We ran r2SCAN + SOC on CrWTi (space group No. 107) and found that its spin magnetization μ₀M is 0.05 T. When MnCeNa2Cl8 (space group No. 10) is calculated with r2SCAN + SOC, the spin magnetization μ₀M is 0.19 T.